r²SCAN gives AlFeCa2PO3 (P4/nmm) a magnetic moment of 0.00 μ_B/atom.